Computed values

When orthorhombic La2O5Sn (Pbam, #55) is calculated with PBEsol, the conventional cell volume (Z = 2) is 213.9 Å³.
We ran PBEsol on tetragonal TaN (tantalum nitride) (I4_1md, #109) and found that its conventional cell volume is 85.03 Å³ and its number of atoms in the cell is 8.
When CaF2 (Fm-3m) is calculated with rev-vdW-DF2, the conventional cell volume is 164.7 Å³, the number of formula units Z is 4 and the volume per atom is 13.73 Å³.
When NiAs-type PtSn (P63/mmc) is calculated with MS0, the conventional cell volume (Z = 2) is 79.01 Å³ and the volume per atom is 19.75 Å³.
When orthorhombic ordered PtTe0.5Se1.5 (Pmc2_1, #26) is calculated with PBEsol, the conventional cell volume (12 atoms) is 252.1 Å³.
When orthorhombic Hf3NTa (Pmn2_1, #31) is calculated with r2SCAN, the conventional cell volume is 175.7 Å³, the number of atoms in the cell is 10 and the volume per atom is 17.57 Å³.
We ran HSE06 on monoclinic CuLi5O4 (C2/m, #12) and found that its conventional cell volume (20 atoms) is 187.7 Å³.
When orthorhombic AuTa (Pmmn, #59) is calculated with vdW-DF-cx, the conventional cell volume (Z = 2) is 69.16 Å³.
When trigonal As2BaHgSr (P3m1, #156) is calculated with SevenNet-l3i5 (machine-learned potential), the conventional cell volume (Z = 1) is 158.5 Å³.
We ran r2SCAN on monoclinic As3C3Hf2Ta4 (C2/c, #15) and found that its conventional cell volume is 702.2 Å³, its number of formula units Z is 4 and its volume per atom is 14.63 Å³.
When trigonal Bi2MnNi (P-3m1, #164) is calculated with PBE, the conventional cell volume (4 atoms) is 86.89 Å³.
When hexagonal SnTa2 (P6_3/mmc, #194) is calculated with PBE, the conventional cell volume (6 atoms) is 115.2 Å³.